DFT results

1. tetragonal CsCaTlF<sub>4</sub> (No. 107): PET-MAD-S 1.6 (machine-learned potential) lowest ω<sub>opt</sub>(Γ) (< 0 if imaginary) -58.31 cm-1
2. monoclinic LuSbO<sub>4</sub> (No. 13): PET-OMAD-S (machine-learned potential) lowest ω<sub>opt</sub>(Γ) (< 0 if imaginary) 89.24 cm-1
3. cubic ZrCu<sub>2</sub>Hg (No. 225): HSE12 lowest ω<sub>opt</sub>(Γ) (< 0 if imaginary) 126.6 cm-1
4. LaSc2F3At6 (Cm): rVV10 lowest ω<sub>opt</sub>(Γ) (< 0 if imaginary) 44.20 cm-1
5. indium monotelluride-II, applied [001]–[110] shear of +4.5%: PBEsol+SOC lowest ω<sub>opt</sub>(Γ) (< 0 if imaginary) 86.56 cm-1
6. rhombohedral carbon dioxide (CO<sub>2</sub>) (No. 167), pressure: 3 GPa: rVV10 lowest ω<sub>opt</sub>(Γ) (< 0 if imaginary) 51.72 cm-1
7. rhombohedral ordered In<sub>0.6</sub>Al<sub>0.4</sub>Sb<sub>0.4</sub>As<sub>0.6</sub> (No. 160), uniaxially strained by +2% along [1-100], zero transverse strain: GGA-PBEsol lowest ω<sub>opt</sub>(Γ) (< 0 if imaginary) 28.68 cm-1
8. monoclinic ordered Sr<sub>0.5</sub>Ca<sub>0.5</sub>YAu<sub>2</sub>Zn<sub>2</sub> (No. 12), +1.2% (001) biaxial strain: GGA-PBEsol lowest ω<sub>opt</sub>(Γ) (< 0 if imaginary) 39.51 cm-1
9. monoclinic Rb<sub>4</sub>IrO<sub>4</sub> (No. 12): r²SCAN lowest ω<sub>opt</sub>(Γ) (< 0 if imaginary) 74.34 cm-1
10. NbF2Cl2 (P2/c), at 4.5 GPa: r²SCAN+rVV10 lowest ω<sub>opt</sub>(Γ) (< 0 if imaginary) 66.77 cm-1
11. OsRuFe2P8 (C2/m), +2% uniaxial strain along [001]: r²SCAN lowest ω<sub>opt</sub>(Γ) (< 0 if imaginary) 123.7 cm-1
12. tetragonal TiNb<sub>7</sub> (No. 123): SevenNet-l3i5 (machine-learned potential) lowest ω<sub>opt</sub>(Γ) (< 0 if imaginary) 105.7 cm-1